{"formula": "O8Ti3Zr", "sg": "No. 156", "xc": "GFN1-xTB (tight binding)", "unit cell volume [Å³]": 273.9, "number of atoms in the cell": 12}
{"formula": "zinc-blende HfC", "sg": "F-43m", "xc": "PBEsol", "unit cell volume (Z = 4) [Å³]": 126.3, "volume per atom [Å³]": 15.79}
{"formula": "BF3", "sg": "No. 176", "xc": "rev-vdW-DF2", "unit cell volume [Å³]": 109.8, "number of atoms in the cell": 8}
{"formula": "ZrSiS4", "sg": "R-3m", "xc": "r²SCAN", "unit cell volume (hexagonal axes, 18 atoms) [Å³]": 319.9}
{"formula": "As2CaRu2", "sg": "No. 139", "xc": "r²SCAN", "unit cell volume [Å³]": 180.8, "number of formula units Z": 2}
{"formula": "C2SSeTi8", "sg": "No. 21", "xc": "LDA", "unit cell volume [Å³]": 363.6, "number of atoms in the cell": 24}
{"formula": "Co3Fe2", "sg": "No. 139", "xc": "PET-OMat-S (machine-learned potential)", "unit cell volume [Å³]": 113.7, "number of atoms in the cell": 10}
{"formula": "Al2As5B2In", "sg": "No. 44", "xc": "PBE0", "unit cell volume [Å³]": 391.9, "number of formula units Z": 2}
{"formula": "Po2Te", "sg": "No. 164", "xc": "r²SCAN", "unit cell volume [Å³]": 106.8, "number of atoms in the cell": 3}
{"formula": "Y6TeO12", "sg": "R-3", "xc": "PBE", "unit cell volume (hexagonal axes, Z = 3) [Å³]": 789.4}
{"formula": "AuNbPdRh", "sg": "No. 119", "xc": "r²SCAN", "unit cell volume [Å³]": 125.0, "number of atoms in the cell": 8}
{"formula": "Hf2N4Nb3", "sg": "No. 164", "xc": "r²SCAN", "unit cell volume [Å³]": 108.7, "number of formula units Z": 1}
{"formula": "TmPt7", "sg": "Fm-3m", "xc": "r²SCAN", "unit cell volume [Å³]": 511.7, "number of atoms in the cell": 32}
{"formula": "LiFeAs", "sg": "I-4m2", "xc": "r²SCAN", "unit cell volume (6 atoms) [Å³]": 98.22}
{"formula": "As2Ir2K", "sg": "No. 139", "xc": "r2SCAN+rVV10", "unit cell volume [Å³]": 211.4, "number of formula units Z": 2}
{"formula": "In2La2PdRh3", "sg": "No. 156", "xc": "r²SCAN", "unit cell volume (8 atoms) [Å³]": 170.2}